Formula & Symmetry & Case & Functional & Result \\
\hline
rhombohedral HfNbC & R3m & - & DFT (PBEsol) & lowest ω_opt(Γ) (< 0 if imaginary) 160.2 1/cm; average linear CTE at 300 K 4.739 ppm/°C; Grüneisen parameter at 300 K 1.141; C_p at 300 K 61.74 J/(mol K); standard entropy at 298.15 K 73.44 J/(mol K) \\
orthorhombic ZrTiC2 & Pmmn & - & PBEsol+DMFT & coefficient of the T-linear term in the electronic heat capacity 1.336 mJ/(mol K²) \\
TiHfIn & P4/nmm & on the lattice of ScHfIn & PBEsol+DMFT & coefficient of the T-linear term in the electronic heat capacity 9.024 mJ/(mol K²) \\
tetragonal Ba4CuGa4 & P42/nmc & - & DFT (r2SCAN) & energy above the convex hull 59 meV atom⁻¹; E_coh 2.98 eV atom⁻¹; Fermi-level density of states 0.25 per eV per atom; unenhanced Sommerfeld coefficient γ 5.40 mJ/(mol K²); mass per unit volume 5.14 g/cc \\
Sc4RhZn3 & P4/mmm & - & DFT (r2SCAN) & energy above the convex hull 8 meV atom⁻¹; E_coh 3.81 eV atom⁻¹; Fermi-level density of states 0.68 per eV per atom; unenhanced Sommerfeld coefficient γ 12.88 mJ/(mol K²); mass per unit volume 5.53 g/cc \\
tetragonal Mn4Ni15Pd & P4/mmm & - & DFT (r2SCAN) & energy above the convex hull 27 meV atom⁻¹; E_coh 4.49 eV atom⁻¹; Fermi-level density of states 0.57 per eV per atom; unenhanced Sommerfeld coefficient γ 26.8 mJ/(mol K²); mass per unit volume 8.87 g/cc \\
Mo2Ru3Ga & P4/mmm & - & DFT (r2SCAN) & energy above the convex hull 85 meV atom⁻¹; E_coh 5.58 eV atom⁻¹; Fermi-level density of states 0.83 per eV per atom; unenhanced Sommerfeld coefficient γ 11.70 mJ/(mol K²); mass per unit volume 10.99 g/cc \\
Li4Sr3Ge2N6 & C2/m & - & DFT (r2SCAN) & heat capacity at constant volume (50 K) 48 J/(mol K); heat capacity at constant volume (100 K) 120 J/(mol K); heat capacity at constant volume (200 K) 230 J/(mol K); heat capacity at constant volume (298 K) 288 J/(mol K); heat capacity at constant volume (600 K) 348 J/(mol K); heat capacity at constant volume (1000 K) 364 J/(mol K) \\